Calculated properties

When LaTh2Sb3Te (#9) is calculated with r2SCAN+rVV10, the magnetic moment is 0.00 μB per formula unit.
We ran HSE06 on BPO4 (F-43m) and found that its magnetic moment is 0.00 μB per formula unit.